compound, space group, method, remark, enthalpy of formation [eV/atom], experimental value
Ca2CdO2I2, C2/m, LAK, -, -2.2, -
Cd2O(O2), P21/c, r2SCAN, -, -0.7, -
potassium chromium chloride K2CrCl4, I4/mmm, r²SCAN+U+rVV10, -, -1.9, K2CrCl4 (phase not stated): formation enthalpy -303.6 kcal/mol
ScCuGa, P63/mmc, r2SCAN, -, -0.5, -
intermetallic PdAu7In4, P-1, r2SCAN, -, -0.2, -
cesium tantalum sulfide CsTaS4, Cc, HSE06, -, -1.1, -
SrGa2As2O7, R32, r2SCAN, -, -2.0, -
intermetallic Ca5MgLa4, P2/m, HSE06, -, 0.0, -
sodium lithium cadmium chloride NaLiCd2Cl6, R3, r2SCAN, -, -1.6, -
sodium niobium vanadium sulfide Na2NbVS4, P-6m2, PBEsol, -, -1.2, -
NaH2SI, Pmma, r²SCAN+rVV10, -, -0.7, -
Zn2In2S5, R3m, PBE, -, -0.6, -
Ti4ON, I41md, r²SCAN+rVV10, -, -1.7, -
potassium uranium oxide K2UO4, Cmmm, PBEsol, -, -2.6, K2UO4 (I4/mmm): formation enthalpy -1921.3 kJ/mol (298 K)
beta-Sr2SiO4, P21/c, r2SCAN, -, -3.3, "formation enthalpy -2329 kJ/mol, or -3.448 eV/atom (monoclinic)"
YbTaRu2, P4/mmm, r2SCAN, -, -0.4, -
intermetallic Co3Ir2Pt2, C2/m, r2SCAN, -, 0.0, -
intermetallic MgAl5, P-6m2, r2SCAN, -, 0.1, -
intermetallic Pd6Ag2Au, Fmmm, r2SCAN, -, -0.1, -
LaAg3P2S8, C2/c, r2SCAN, -, -0.7, -
vanadium lead chloride VPb2Cl6, C2/m, r2SCAN, doubtful: it includes the strain energy of another functional's geometry, -1.5, -
K2Ge3Br8, C2/m, r²SCAN+rVV10, -, -1.0, -
CaMn3Ge2, P63/mmc, r2SCAN, -, -0.4, -
Mn2Br3F, C2/m, r²SCAN+U+rVV10, -, -1.6, -